First-principles data

According to DFT-r2SCAN, Ir2Ta5Ti (space group P-4m2) has a volume-normalized absorption cross section of a small nanosphere in water (400–700 nm) of 9.2 μm²/μm³ and a volume-normalized absorption cross section of a small nanosphere in water (700–1350 nm) of 3.2 μm²/μm³.
At the DFT-r2SCAN level, Ca2MgZnN (space group P4/mmm) shows a volume-normalized absorption cross section of a small nanosphere in water (400–700 nm) of 24 μm²/μm³ and a volume-normalized absorption cross section of a small nanosphere in water (700–1350 nm) of 17 μm²/μm³.
At the DFT-r2SCAN level, Ca3Cu2Zn2Si4 (space group Immm) shows a volume-normalized absorption cross section of a small nanosphere in water (400–700 nm) of 16 μm²/μm³ and a volume-normalized absorption cross section of a small nanosphere in water (700–1350 nm) of 10 μm²/μm³.
According to DFT-r2SCAN, LaCuGe2 (space group Cmcm) has a volume-normalized absorption cross section of a small nanosphere in water (400–700 nm) of 15 μm²/μm³ and a volume-normalized absorption cross section of a small nanosphere in water (700–1350 nm) of 5.0 μm²/μm³.
At the DFT-r2SCAN level, Pt2VNb (space group P4/mmm) shows a volume-normalized absorption cross section of a small nanosphere in water (400–700 nm) of 11 μm²/μm³ and a volume-normalized absorption cross section of a small nanosphere in water (700–1350 nm) of 3.6 μm²/μm³.
At the DFT-r2SCAN level, AlAu2Mg (space group Fm-3m) shows a volume-normalized absorption cross section of a small nanosphere in water (400–700 nm) of 7.9 μm²/μm³ and a volume-normalized absorption cross section of a small nanosphere in water (700–1350 nm) of 3.1 μm²/μm³.
According to DFT-r2SCAN, ZnPd6Ba2B (space group R-3m) has a volume-normalized absorption cross section of a small nanosphere in water (400–700 nm) of 18 μm²/μm³ and a volume-normalized absorption cross section of a small nanosphere in water (700–1350 nm) of 5.4 μm²/μm³.
According to DFT-r2SCAN, Zn9Ag2Ba3 (space group Immm) has a volume-normalized absorption cross section of a small nanosphere in water (400–700 nm) of 21 μm²/μm³ and a volume-normalized absorption cross section of a small nanosphere in water (700–1350 nm) of 5.9 μm²/μm³.
At the DFT-r2SCAN level, CoMn (space group Pm-3m) shows a volume-normalized absorption cross section of a small nanosphere in water (400–700 nm) of 8.9 μm²/μm³ and a volume-normalized absorption cross section of a small nanosphere in water (700–1350 nm) of 8.1 μm²/μm³.
At the DFT-r2SCAN level, PtIr2Nb (space group P4/mmm) shows a volume-normalized absorption cross section of a small nanosphere in water (400–700 nm) of 6.0 μm²/μm³ and a volume-normalized absorption cross section of a small nanosphere in water (700–1350 nm) of 2.9 μm²/μm³.
At the DFT-r2SCAN level, SrRuIn4 (space group Cmcm) shows a volume-normalized absorption cross section of a small nanosphere in water (400–700 nm) of 19 μm²/μm³ and a volume-normalized absorption cross section of a small nanosphere in water (700–1350 nm) of 5.0 μm²/μm³.
At the DFT-r2SCAN level, InAuAgMg (space group F-43m) shows a volume-normalized absorption cross section of a small nanosphere in water (400–700 nm) of 8.9 μm²/μm³ and a volume-normalized absorption cross section of a small nanosphere in water (700–1350 nm) of 4.7 μm²/μm³.
According to DFT-r2SCAN, Au2Pd5Mg (space group Pbam) has a volume-normalized absorption cross section of a small nanosphere in water (400–700 nm) of 19 μm²/μm³ and a volume-normalized absorption cross section of a small nanosphere in water (700–1350 nm) of 4.6 μm²/μm³.
According to DFT-r2SCAN, AlZn2AuCa (space group Imm2) has a volume-normalized absorption cross section of a small nanosphere in water (400–700 nm) of 23 μm²/μm³ and a volume-normalized absorption cross section of a small nanosphere in water (700–1350 nm) of 4.2 μm²/μm³.
According to DFT-r2SCAN, NbGaS2 (space group P-6m2) has a volume-normalized absorption cross section of a small nanosphere in water (400–700 nm) of 9.6 μm²/μm³ and a volume-normalized absorption cross section of a small nanosphere in water (700–1350 nm) of 2.5 μm²/μm³.
At the DFT-r2SCAN level, IrCuIn2 (space group Amm2) shows a volume-normalized absorption cross section of a small nanosphere in water (400–700 nm) of 17 μm²/μm³ and a volume-normalized absorption cross section of a small nanosphere in water (700–1350 nm) of 3.9 μm²/μm³.
At the DFT-r2SCAN level, Fe3Ta2Ge (space group P63/mmc) shows a volume-normalized absorption cross section of a small nanosphere in water (400–700 nm) of 13 μm²/μm³ and a volume-normalized absorption cross section of a small nanosphere in water (700–1350 nm) of 4.1 μm²/μm³.
At the DFT-r2SCAN level, ScZrPd14 (space group P4/mmm) shows a volume-normalized absorption cross section of a small nanosphere in water (400–700 nm) of 13 μm²/μm³ and a volume-normalized absorption cross section of a small nanosphere in water (700–1350 nm) of 5.4 μm²/μm³.
According to DFT-r2SCAN, GaNiLa (space group P21/c) has a volume-normalized absorption cross section of a small nanosphere in water (400–700 nm) of 15 μm²/μm³ and a volume-normalized absorption cross section of a small nanosphere in water (700–1350 nm) of 5.6 μm²/μm³.
According to DFT-r2SCAN, NdCu2In (space group Fm-3m) has a volume-normalized absorption cross section of a small nanosphere in water (400–700 nm) of 15 μm²/μm³ and a volume-normalized absorption cross section of a small nanosphere in water (700–1350 nm) of 7.0 μm²/μm³.
According to DFT-r2SCAN, YLaC3 (space group I213) has a volume-normalized absorption cross section of a small nanosphere in water (400–700 nm) of 33 μm²/μm³ and a volume-normalized absorption cross section of a small nanosphere in water (700–1350 nm) of 5.9 μm²/μm³.
According to DFT-r2SCAN, ZnPdBaSi2 (space group I-4m2) has a volume-normalized absorption cross section of a small nanosphere in water (400–700 nm) of 16 μm²/μm³ and a volume-normalized absorption cross section of a small nanosphere in water (700–1350 nm) of 10 μm²/μm³.
At the DFT-r2SCAN level, Ga6InZn (space group P4/mmm) shows a volume-normalized absorption cross section of a small nanosphere in water (400–700 nm) of 2.0 μm²/μm³ and a volume-normalized absorption cross section of a small nanosphere in water (700–1350 nm) of 0.69 μm²/μm³.
According to DFT-r2SCAN, AlScGe2 (space group I4/mmm) has a volume-normalized absorption cross section of a small nanosphere in water (400–700 nm) of 9.2 μm²/μm³ and a volume-normalized absorption cross section of a small nanosphere in water (700–1350 nm) of 3.9 μm²/μm³.